Measurements on ScSe (Fm-3m) find a = 5.398 Å (NaCl type, 298 K). r2SCAN gives rock salt ScSe a density of 5.053 g/cm^3, an average nearest-neighbor distance ⟨dNN⟩ of 2.731 Å, a cell parameter a of 5.461 Å and a shortest Sc nearest-neighbor distance of 2.731 Å. Experimentally, ZnV2O6 (C2) has a density of 4350 kg/m³. r2SCAN+rVV10 gives tetragonal zinc vanadium oxide ZnV₂O₆ (space group P4₂/mnm) a density of 4.95 g/cm^3 and a cohesive energy per atom of 5.45 eV/atom. r2SCAN predicts that hexagonal intermetallic DyPdZn (space group P6̄2m) has a density of 9.57 g/cm^3, an E_compound − E_competing phases of 11 meV per atom and a D(EF) of 0.69 per eV per atom. r2SCAN gives TiIrO4 (space group P-3m1) a density of 6.10 g/cm^3, an E_compound − E_competing phases of 269 meV per atom, a cohesive energy per atom of 5.73 eV/atom and a D(EF) of 0.44 per eV per atom. r2SCAN predicts that trigonal GeSiTa (space group P3₂12) has a density of 10.25 g/cm^3, an E_compound − E_competing phases of 84 meV per atom, a cohesive energy per atom of 5.80 eV/atom and a D(EF) of 0.40 per eV per atom. PBEsol predicts that monoclinic iridium silicide Ir₉Si₁₀ (space group P2₁/m) has a density of 11.98 g/cm^3, an E_compound − E_competing phases of 96 meV per atom and a D(EF) of 0.32 per eV per atom. r2SCAN+rVV10 gives rhombohedral As₃Bi₉Sb₄ (space group R3m) a density of 8.51 g/cm^3, a cohesive energy per atom of 2.71 eV/atom and a D(EF) of 0.037 per eV per atom. r2SCAN gives tetragonal tantalum oxide Ta₂O₃ (space group P4/mmm) a density of 9.85 g/cm^3, an E_compound − E_competing phases of 78 meV per atom, a cohesive energy per atom of 7.42 eV/atom and a D(EF) of 0.15 per eV per atom. r2SCAN+rVV10 predicts that melt-quenched amorphous HfO₂-Al₂O₃-SiO₂ (molar ratio 58.1:16.3:25.6) (remark: a learned potential made the glass) has a density of 6.32 g/cm^3. r2SCAN+rVV10 predicts that orthorhombic Ba₂BeN₂O₂Si (space group Pmna) has a density of 5.52 g/cm^3, an E_compound − E_competing phases of 11 meV per atom and a cohesive energy per atom of 5.76 eV/atom. r2SCAN predicts that monoclinic intermetallic Ta₁₁In₄ (space group P2/m) has a density of 14.49 g/cm^3, a cohesive energy per atom of 6.43 eV/atom and a D(EF) of 0.56 per eV per atom. r2SCAN+U predicts that monoclinic iron gallium oxide Fe₄Ga₂O₉ (space group C2/m) has a density of 5.11 g/cm^3.